First-principles data

MACE-MPA-0+D3(BJ) (machine-learned potential) predicts that Zn4Te3S [P-43m] has a unit-cell volume of 209.0 Å³ and a number of formula units Z of 1.

r²SCANh predicts that NaCa2Ta3O10 [I-4m2] has a volume of the unit cell (Z = 2) of 442.6 Å³.

r²SCAN+SOC gives Li2GaF5 [P4/mmm] a unit cell volume of 107.9 Å³, a number of formula units Z of 1 and a volume per atom of 13.49 Å³.

r2SCAN gives CrMoN2 [P63/mmc] a unit cell volume of 73.92 Å³ and a number of atoms in the cell of 8.